Computed values

Task: estimate the r2SCAN+rVV10 result for rhombohedral Tb3CeK4S8 (space group R-3m).
Answer: V/N 26.2 Å³ per atom

Task: estimate the r2SCAN+rVV10 result for monoclinic MnAs2S4 (space group C2/m) (at 300 K).
Answer: cubic-to-harmonic force ratio in percent at classical thermal displacements 19, 4ph percentage of the scattering rate of heat-carrying modes 7 and coherence contribution to lattice thermal conductivity in percent 13